Simulation summary

Q: What does GGA-PBE give for trigonal Ga3N2P in P3m1?
A: The volume per atom is 14.9 Å3/atom.

Task: estimate the HSE06 result for orthorhombic AlIn2NaTe4 in I222.
Answer: calculated electronic band gap 1.81 eV